Calculated properties

- tellurite (tellurium dioxide), Sn incorporated on the Te sublattice (Sn(Te)): r²SCAN+rVV10 with HSE06 band edges (remark: further charges may be stable) 0–0 transition energy for hole capture starting from charge state -2 2.30 eV, Franck-Condon shift dFC for capture of a hole by a center of charge -2 1.00 eV, mean phonon energy ħω for hole capture at q = -2 47 meV, Huang–Rhys factor (lower bound) for hole capture in the -2 charge state 21.3, classical energy barrier for hole capture by multiphonon emission at charge -2 0.43 eV, luminescence band maximum for radiative capture of a hole by the defect with charge -2 1.30 eV
- 2H-tungsten diselenide, La incorporated on the W sublattice (La(W)): HSE06 hybrid DFT (remark: further charges may be stable) zero-phonon line for electron capture in charge state 0 1.08 eV, Franck–Condon shift for electron capture at charge 0 0.10 eV, mean phonon energy ħω for electron capture at q = 0 19 meV, lower limit of the Huang-Rhys parameter for electron capture at q = 0 5.5, classical NMP barrier (e⁻ capture, initial charge state 0) 2.32 eV, Eem (radiative e⁻ capture, initial charge 0) 0.98 eV
- ordered Mg0.25Zn0.75Se (P-43m), Zn vacancy (V(Zn)): r²SCAN with HSE06 band edges zero-phonon line for electron capture in charge state -1 1.37 eV, Franck–Condon shift for electron capture at charge -1 0.45 eV, mean phonon energy ħω for electron capture at q = -1 22 meV, lower limit of the Huang-Rhys parameter for electron capture at q = -1 20.1, classical NMP barrier (e⁻ capture, initial charge state -1) 0.47 eV, Eem (radiative e⁻ capture, initial charge -1) 0.92 eV
- aluminum tetraoxycarbide (Cmc21), N incorporated on the O sublattice (N(O)), site 4a at 0 0.2 0.84: r²SCAN with HSE06 band edges zero-phonon line for electron capture in charge state 0 2.88 eV, Franck–Condon shift for electron capture at charge 0 0.92 eV, mean phonon energy ħω for electron capture at q = 0 79 meV, lower limit of the Huang-Rhys parameter for electron capture at q = 0 11.6, Eem (radiative e⁻ capture, initial charge 0) 1.96 eV
- LaYZn2As2O2 (P4mm), Zr incorporated on the Y sublattice (Zr(Y)): r²SCAN with HSE06 band edges 0–0 transition energy for hole capture starting from charge state 0 1.24 eV, Franck-Condon shift dFC for capture of a hole by a center of charge 0 0.33 eV, mean phonon energy ħω for hole capture at q = 0 55 meV, Huang–Rhys factor (lower bound) for hole capture in the 0 charge state 6.1, classical energy barrier for hole capture by multiphonon emission at charge 0 0.62 eV, luminescence band maximum for radiative capture of a hole by the defect with charge 0 0.91 eV
- In2S3 (R-3c), interstitial S: r²SCAN with HSE06 band edges (remark: further charges may be stable) zero-phonon line for electron capture in charge state +3 0.78 eV, Franck–Condon shift for electron capture at charge +3 0.39 eV, Eem (radiative e⁻ capture, initial charge +3) 0.39 eV, free-to-bound emission linewidth at 300 K (electron capture in charge state +3) 0.35 eV
- Ag2CdSnSe2S2 (Fmm2), S vacancy (V(S)): r²SCAN+rVV10 with HSE06 band edges (remark: further charges may be stable) 0–0 transition energy for hole capture starting from charge state +1 0.47 eV, Franck-Condon shift dFC for capture of a hole by a center of charge +1 0.17 eV, mean phonon energy ħω for hole capture at q = +1 16 meV, Huang–Rhys factor (lower bound) for hole capture in the +1 charge state 10.8, classical energy barrier for hole capture by multiphonon emission at charge +1 0.13 eV, luminescence band maximum for radiative capture of a hole by the defect with charge +1 0.30 eV
- AgCu2PS4 (I-42m), As on S's site: r²SCAN with HSE06 band edges 0–0 transition energy for hole capture starting from charge state -1 1.32 eV, Franck-Condon shift dFC for capture of a hole by a center of charge -1 0.13 eV, mean phonon energy ħω for hole capture at q = -1 41 meV, Huang–Rhys factor (lower bound) for hole capture in the -1 charge state 3.1, classical energy barrier for hole capture by multiphonon emission at charge -1 2.77 eV, luminescence band maximum for radiative capture of a hole by the defect with charge -1 1.19 eV
- ZnBe3Te4 (P-43m), Cr incorporated on the Zn sublattice (Cr(Zn)): r²SCAN with HSE06 band edges 0–0 transition energy for hole capture starting from charge state -1 1.37 eV, Franck-Condon shift dFC for capture of a hole by a center of charge -1 0.15 eV, mean phonon energy ħω for hole capture at q = -1 35 meV, Huang–Rhys factor (lower bound) for hole capture in the -1 charge state 4.3, classical energy barrier for hole capture by multiphonon emission at charge -1 2.47 eV, luminescence band maximum for radiative capture of a hole by the defect with charge -1 1.22 eV
- low-pressure magnesium boron nitride, N antisite on the B site (N(B)): r²SCAN with HSE06 band edges zero-phonon line for electron capture in charge state +1 2.01 eV, Franck–Condon shift for electron capture at charge +1 1.35 eV, mean phonon energy ħω for electron capture at q = +1 92 meV, classical NMP barrier (e⁻ capture, initial charge state +1) 0.08 eV
- calcium zinc oxysulfide (P63mc), Eu incorporated on the Ca sublattice (Eu(Ca)): r²SCAN with HSE06 band edges zero-phonon line for electron capture in charge state +1 2.11 eV, Franck–Condon shift for electron capture at charge +1 0.60 eV, mean phonon energy ħω for electron capture at q = +1 54 meV, lower limit of the Huang-Rhys parameter for electron capture at q = +1 11.0, classical NMP barrier (e⁻ capture, initial charge state +1) 0.95 eV, Eem (radiative e⁻ capture, initial charge +1) 1.51 eV
- Al2TeSe2 (I41md), Cr on Al's site: r²SCAN+rVV10 with HSE06 band edges zero-phonon line for electron capture in charge state 0 1.92 eV, Franck–Condon shift for electron capture at charge 0 0.35 eV, mean phonon energy ħω for electron capture at q = 0 30 meV, lower limit of the Huang-Rhys parameter for electron capture at q = 0 11.8, classical NMP barrier (e⁻ capture, initial charge state 0) 1.75 eV, Eem (radiative e⁻ capture, initial charge 0) 1.57 eV